Simulation summary

Ti8C7 [Fm-3m], (1 0 0) surface plane by r²SCAN -> specific surface energy 1.85 J/m^2
Ca3MgCdSb2Te2 [R3m], (11-20) surface plane by r2SCAN+rVV10 -> specific surface energy 0.77 J/m^2
Ba(SCN)2 [C2/c], (100) surface, ending in S over C by r²SCAN -> specific surface energy 0.18 J/m^2
Ta2Fe3Ga [P6_3/mmc], (11-22) surface plane by r²SCAN -> specific surface energy 2.63 J/m^2
Mg11BeSi12SbAs23 [P1], (-2 2 1) surface plane by r²SCAN -> specific surface energy 0.73 J/m^2
Mn4Ge [C2/m], (1 1 2) surface plane by r²SCAN -> specific surface energy 1.12 J/m^2
Ti2TaNbC4 [I-4m2], (0 0 1) surface plane by GGA-PBEsol -> specific surface energy 1.80 J/m^2
Sc4Rh3Ir [I4/mmm], (1 0 0) surface plane by r²SCAN -> specific surface energy 1.88 J/m^2
Na2Sb4O11 [R-3c], (01-12) surface plane by r²SCAN -> specific surface energy 1.13 J/m^2
Ti2Se3 [R-3], (10-10) surface plane, terminated by Ti2Se3 over Ti2Se3 by r²SCAN -> specific surface energy 0.70 J/m^2
MgGaGeN3 [Cc], (3 1 0) surface plane by r²SCAN -> specific surface energy 2.06 J/m^2
NaAu4Ga2 [P2_1/c], (2 0 -1) surface plane by r²SCAN -> specific surface energy 0.72 J/m^2